First-principles data

[r²SCAN] Mg4Rh7Sb6 (Im-3m): nearest neighbours (Rh–Sb) = 2.65 Å, nearest neighbours (Mg–Rh) = 3.01 Å
[r2SCAN+rVV10] La4SbAs3 (Pmmm): nearest neighbours (La–As) = 3.06 Å, nearest neighbours (La–Sb) = 3.14 Å
[r2SCAN+rVV10] K3Y2InSe6 (C2/m): nearest neighbours (In–Se) = 2.81 Å, nearest neighbours (Y–Se) = 2.88 Å, nearest neighbours (K–Se) = 3.25 Å
[r²SCAN] AlCr8Zr3 (P1): nearest neighbours (Cr–Cr) = 2.44 Å, nearest neighbours (Zr–Cr) = 2.88 Å, nearest neighbours (Cr–Al) = 2.92 Å
[r²SCAN] Sc2NTe (R-3m): nearest neighbours (Sc–N) = 2.33 Å, nearest neighbours (Sc–Te) = 2.92 Å
[r²SCAN] SnMgLaCa (F-43m): nearest neighbours (Ca–Mg) = 3.37 Å, nearest neighbours (Ca–Sn) = 3.37 Å, nearest neighbours (La–Mg) = 3.37 Å
[r2SCAN+U] Ce7O12 (R-3): nearest neighbours (Ce–O) = 2.26 Å
[r2SCAN+U+rVV10] Na6CoBr6Cl2 (R-3m): nearest neighbours (Co–Br) = 2.64 Å, nearest neighbours (Na–Cl) = 2.87 Å
[r²SCAN] SnIn3Nb12 (Pmmm): nearest neighbours (Nb–Nb) = 2.62 Å, nearest neighbours (Nb–In) = 2.96 Å, nearest neighbours (Nb–Sn) = 2.96 Å
[r2SCAN+rVV10] CuNaTeSe3 (P21/m): nearest neighbours (Cu–Se) = 2.45 Å, nearest neighbours (Te–Se) = 2.73 Å, nearest neighbours (Na–Se) = 3.04 Å
[r²SCAN] IrRhBa2 (Amm2): nearest neighbours (Rh–Ir) = 2.43 Å, nearest neighbours (Ba–Rh) = 3.13 Å, nearest neighbours (Ba–Ir) = 3.16 Å
[r²SCAN] CaZnPF (P4/nmm): nearest neighbours (Ca–F) = 2.34 Å, nearest neighbours (Zn–P) = 2.46 Å
[r²SCAN] Sn2Au3Ag4 (C2/m): nearest neighbours (Ag–Ag) = 2.91 Å, nearest neighbours (Ag–Au) = 2.92 Å, nearest neighbours (Au–Sn) = 2.92 Å
[r²SCAN] In2ZnSc (Ama2): nearest neighbours (Zn–In) = 2.92 Å, nearest neighbours (Sc–In) = 2.96 Å
[r²SCAN] Ru2SrSi2 (I4/mmm): nearest neighbours (Ru–Si) = 2.36 Å, nearest neighbours (Sr–Ru) = 3.31 Å
[r²SCAN] CeAu4Si2 (Cmmm): nearest neighbours (Si–Si) = 2.38 Å, nearest neighbours (Au–Si) = 2.49 Å, nearest neighbours (Ce–Au) = 3.24 Å